First-principles data

Compound & Symmetry & Case & Theory & Remark & Result \\
\hline
hexagonal Mg$_{3}$CoPd$_{2}$Sn$_{3}$ & P-62m & - & DFT-r2SCAN & - & C$_{11}$ 167 GPa; C$_{12}$ 74.7 GPa; C$_{13}$ 66.1 GPa; C$_{33}$ 106 GPa; C$_{44}$ 40.3 GPa \\
tetragonal Ra$_{4}$SrO$_{5}$ & I4/m & - & PET-MAD-S 1.6 (machine-learned potential) & - & frequency of the lowest Γ-point optical mode (negative values denote imaginary frequencies) -42.16 cm⁻¹ \\
tetragonal Mg$_{3}$BN$_{3}$ & P4/mmm & ε$_{biax}$ = +3% in the (001) plane, all other strains zero & DFT-HSE06 & without LO-TO splitting & ω$_{max}$(Γ) 1763 cm⁻¹ \\
W2Fe3Ga2 & R3m & - & DFT-r2SCAN & - & E$_{form}$ 0.2 eV/atom \\
Hf4SbO6(AsO4)3 & Cm & neutral O vacancy & DFT-r2SCAN & - & total magnetic moment change ΔM upon vacancy formation 0.00 Bohr magnetons \\
orthorhombic MgZr$_{2}$In$_{3}$ & Cmmm & - & DFT-r2SCAN & - & shortest In–In distance 3.04 Å; NN Zr–In separation 3.07 Å; NN Mg–In separation 3.08 Å \\
rhombohedral Cs$_{2}$Sr(SeO$_{3}$)$_{2}$ & R-3m & - & DFT-r2SCAN & - & K$_{0}$ 35 GPa \\
Mg2Pd9Sb & P4/mmm & - & DFT-r2SCAN & - & Im ε$_{inter}$ at ħω = 0.5 eV 76; Im ε$_{inter}$ at ħω = 0.75 eV 55; Im ε$_{inter}$ at ħω = 1 eV 43; Im ε$_{inter}$ at ħω = 1.25 eV 35; Im ε$_{inter}$ at ħω = 1.5 eV 33; Im ε$_{inter}$ at ħω = 2 eV 23 \\
tetragonal Mn$_{3}$Ga & I4/mmm & - & DFT-r2SCAN & - & gallium electric field gradient (V$_{zz}$) -0.54 ×10²¹ V/m²; electric field gradient asymmetry η at the gallium nucleus 0.00; magnitude of the Ga quadrupole coupling constant 2.21 MHz; position of the highest-frequency peak in the gallium NQR spectrum 1.11 MHz \\
rhombohedral Ta$_{3}$N$_{2}$ & R-3c & - & vdW-DF3-opt2 & - & DOS within ~0.2 eV of E$_{F}$ 0.463 states/eV per atom \\
triclinic Al$_{2}$Si$_{4}$O$_{10}$(O$_{2}$) & P-1 & CB electrons & r2SCAN with spin–orbit coupling & The electrons are so heavy that they may hop rather than move in bands, which the calculation assumes & thermopower S with 1e+18 carriers/cm³ at 600 K -745 uV/K; thermopower S with 1e+19 carriers/cm³ at 600 K -547 uV/K; thermopower S with 1e+20 carriers/cm³ at 600 K -348 uV/K; thermopower S with 1e+21 carriers/cm³ at 600 K -144 uV/K \\
SrNiZnGe2 & I-4m2 & - & DFT-r2SCAN & - & C$_{11}$ 153 GPa; C$_{12}$ 34.4 GPa; C$_{13}$ 51.9 GPa; C$_{33}$ 126 GPa; C$_{44}$ 45.8 GPa; C$_{66}$ 35.7 GPa \\